Simulation summary

compound; symmetry; method; remark; result
Cu₃GaO₃ (copper gallium oxide); P6₃/mmc; r²SCAN; -; unit cell volume (14 atoms) 158.6 Å³
Ta5Mo3; Pmm2; PBEsol; -; unit cell volume (8 atoms) 133.2 Å³
NiMn; P4/mmm; PBEsol; doubtful: the run may have ended in a false, metastable or unconverged electronic or spin state; "unit cell volume (2 atoms) 21.91 Å³; volume per atom 10.96 Å³"
CoRhO₃ (cobalt rhodium oxide); R3c; r²SCAN+U; -; "unit cell volume (hexagonal axes) 303.6 Å³; number of formula units Z 6"
rhombohedral graphite (carbon); -; r²SCAN+rVV10; -; conventional cell volume (hexagonal axes, 6 atoms) 52.43 Å³
Na2Cd(CO3)2; R-3; r²SCAN; -; "cell volume (hexagonal axes) 379.8 Å³; number of atoms in the cell 33"
Pd₃PtSi₄ (palladium platinum silicide); Pm; MACE-MPA-0 (machine-learned potential); -; "cell volume V (8 atoms) 118.7 Å³; volume per atom 14.84 Å³"
PtNiSi₂ (platinum nickel silicide); Pmn2₁; PBEsol; -; volume of the unit cell (Z = 2) 107.6 Å³
GaB₃N₃P; P3m1; PBE+D3(BJ); -; "cell volume V 104.0 Å³; number of atoms in the cell 8; volume per atom 13.00 Å³"
SnSi₆C₇; I4̄m2; PET-OMAD-S (machine-learned potential); -; cell volume (Z = 2) 309.2 Å³
MgGeAs2; Pna21; PET-MAD-S 1.6 (machine-learned potential); -; "unit-cell volume (Z = 4) 398.2 Å³; volume per atom 24.88 Å³"
Nb₂Ta₂MgLi₂O₈; Pm; r²SCAN; -; volume of the unit cell (Z = 1) 153.6 Å³
KTlO₂ (potassium thallium oxide); R3m; PET-OMAD-S (machine-learned potential); -; "cell volume (hexagonal axes) 189.0 Å³; number of atoms in the cell 12; volume per atom 15.75 Å³"
LiCuAg2Cl4; Pmm2; PET-OMat-S+D3(BJ) (machine-learned potential); -; "unit cell volume (Z = 1) 178.0 Å³; volume per atom 22.25 Å³"
NaZnAs; F-43m; AM05; -; "unit-cell volume 243.9 Å³; number of formula units Z 4"
MgGeSi₂O₆; R3; LDA; -; "volume of the unit cell (hexagonal axes) 334.9 Å³; number of atoms in the cell 30; volume per atom 11.16 Å³"
CdBeSSe; R3m; PET-OMat-S (machine-learned potential); -; conventional cell volume (hexagonal axes, 12 atoms) 258.1 Å³
K2Li4BiSb; Pmm2; PBEsol; -; "volume of the unit cell 220.6 Å³; number of atoms in the cell 8"
VCrCoCaSe₆; P1; r²SCAN; -; "unit cell volume 1693 Å³; number of formula units Z 8"
TiPtSi (titanium platinum silicide); Pnma; r²SCAN; -; "conventional cell volume 177.3 Å³; number of atoms in the cell 12; volume per atom 14.77 Å³"
intermetallic MgHf₃Pt₂; P4/mmm; optB88-vdW; -; unit-cell volume (6 atoms) 113.8 Å³
FeNi7; P-6m2; r²SCAN; -; "unit cell volume (Z = 1) 85.52 Å³; volume per atom 10.69 Å³"
ordered SnTe₀.₂₅Se₀.₂₅S₁.₅; R3m; r²SCAN+SOC; -; cell volume (hexagonal axes, 36 atoms) 916.6 Å³
MoCo₂NiSi₅ (molybdenum cobalt nickel silicide); Cm; r²SCAN; -; unit-cell volume (Z = 2) 237.3 Å³
CdAlAsS; Pca21; r²SCAN; -; unit cell volume (16 atoms) 381.6 Å³
face-centered cubic palladium; -; PBEsol; -; "volume of the conventional unit cell 58.20 Å³; number of atoms in the cell 4; volume per atom 14.55 Å³"
HfTi3Se8; I-42m; PBEsol; -; cell volume (24 atoms) 516.1 Å³
Ti₂Si (titanium silicide); I4/mcm; PBEsol; -; unit-cell volume (12 atoms) 181.4 Å³
Re3Si; Fm-3m; revTPSS; -; unit cell volume (16 atoms) 222.6 Å³
ordered NaBr₀.₇₅I₀.₂₅; Pm3̄m; vdW-DF-cx; -; conventional cell volume (8 atoms) 231.2 Å³
ordered Sc₀.₁Ga₀.₁In₀.₆Al₀.₂N; C2; HSE06; -; "unit cell volume 551.4 Å³; number of atoms in the cell 40"
TiTeSe₄O₁₂; P1̄; PBEsol; -; "unit cell volume 271.0 Å³; number of formula units Z 1"